First-principles data

At the TM level, AsB$_{4}$N$_{2}$P (Cm, monoclinic) (remark: doubtful: it includes the strain energy of another functional's geometry) shows a ΔE$_{f}$ of -0.12 eV atom⁻¹.